DFT results

When ordered Sc0.5Al0.5N (space group P2/m) is calculated with LDA, the cell volume V is 115.2 Å³ and the number of atoms in the cell is 12.

We ran r2SCAN+U on Fe3Sr5F19 (space group Cc) and found that its cell volume V is 1497 Å³ and its number of formula units Z is 4.

We ran PBE+D3(BJ) on VSn2Se6 (space group P-3m1) and found that its cell volume V is 210.6 Å³ and its number of formula units Z is 1.

When Cd3AlGa2Bi3Te3 (space group Cm) is calculated with HISS, the cell volume V (24 atoms) is 790.7 Å³ and the volume per atom is 32.95 Å³.

When Sc6AsS5 (space group C2/m) is calculated with r²SCAN, the cell volume V is 435.6 Å³ and the number of atoms in the cell is 24.

We ran r²SCAN on IrCu2O5 (space group P21/c) and found that its cell volume V (Z = 4) is 328.0 Å³.

We ran HSE06 on Cd2HgZnS4 (space group R3m) and found that its cell volume V (hexagonal axes) is 580.3 Å³ and its number of formula units Z is 3.

We ran PET-MAD-S 1.6 (machine-learned potential) on PbSnTl2I6 (space group P4/mmm) and found that its cell volume V (10 atoms) is 476.7 Å³.

We ran revPBE on NbIrAl2 (space group I-4m2) and found that its cell volume V is 125.7 Å³ and its number of formula units Z is 2.

When Zn6SnMgO8 (space group Cm) is calculated with r²SCAN, the cell volume V is 402.7 Å³ and the number of formula units Z is 2.

When CsRb3Co2O4 (space group P-1) is calculated with PBE+U, the cell volume V (20 atoms) is 489.0 Å³.

When AlAu2Ba2 (space group C2/m) is calculated with r²SCAN, the cell volume V (20 atoms) is 611.2 Å³ and the volume per atom is 30.56 Å³.

When VHf3Ta2C3 (space group P3m1) is calculated with r²SCAN, the cell volume V is 130.5 Å³, the number of atoms in the cell is 9 and the volume per atom is 14.50 Å³.

When SnSc3O (space group Pm-3m) is calculated with PBEsol, the cell volume V (Z = 1) is 84.76 Å³.

We ran LDA on Sn3S3Se2Te (space group P3m1) and found that its cell volume V (9 atoms) is 206.6 Å³.

We ran r²SCAN on LiScSi2O6 (space group C2/c) and found that its cell volume V is 441.6 Å³, its number of atoms in the cell is 40 and its volume per atom is 11.04 Å³.